Ba4TeSe3 (Pmmm) by HSE06 hybrid DFT → computed direct band gap 2.55 eV, computed band gap with SOC 2.35 eV, computed smallest same-k valence-to-conduction gap with SOC 2.35 eV
MgNi4O5(O2)2 (P2/c) by r²SCAN+U → Ni 3d electron count per atom (filled states) 8.1, Ni 3d-band center vs. VBM (occupied states) -3.59 eV, O 2p electron count per atom (filled states) 4.7, O 2p-band center vs. VBM (occupied states) -4.12 eV
tetragonal Nb3Rh2Pd (P4/mmm, no. 123) by r2SCAN meta-GGA → ρλ along the worst axis 10.8 ×10⁻¹⁶ Ω m²
tetragonal LaNiCuGe2 (P4/nmm, no. 129) by r2SCAN meta-GGA → magnitude of the Ni quadrupole coupling constant 8.23 MHz, max. NQR freq. (Ni) 4.12 MHz, EFG V_zz (Cu) -1.02 ×10²¹ V/m², electric field gradient asymmetry η at the copper nucleus 0.00, magnitude of the Cu quadrupole coupling constant 5.44 MHz, max. NQR freq. (Cu) 2.72 MHz
tetragonal WNiRhIr (I-4m2, no. 119) by r2SCAN meta-GGA → wavelength at the reflectance minimum 540 nm, R at the reflectance dip 56 %
monoclinic Cs2ZnFe3F12 (C2/m, no. 12) by r²SCAN+U → formation energy relative to the convex hull 2 meV per atom, theoretical density 4.21 g/cc
monoclinic CuZnCoFeS4 (P2, no. 3) by r²SCAN+rVV10 → computed VBM–CBM gap 0.68 eV
tetragonal Y2NiGa (P4/mmm, no. 123) by r2SCAN meta-GGA → color coordinate L* 75, a* (CIELAB colour) 1, b* coordinate in CIELAB colour space 4, colour coordinate C* (CIELAB) 4